DFT results

| formula | system | theory | result |
|---|---|---|---|
| mu-Nb6Co7 (0001) | outermost layer 3 Co, subsurface Nb | r2SCAN | E_vac − E_F 4.89 eV |
| NpSO5 | 2D form, in-plane ε_xx = ε_yy = +1.2% | N12 | largest on-site spin moment 1.113 μB |